* Bi<sub>2</sub>ZnO<sub>6</sub> in #136: r2SCAN net magnetic moment μ 0.00 μB/atom
* Gd(TeO3)F in P21/m: r2SCAN (remark: the magnetic order is undecided) net magnetic moment μ 1.17 μB/atom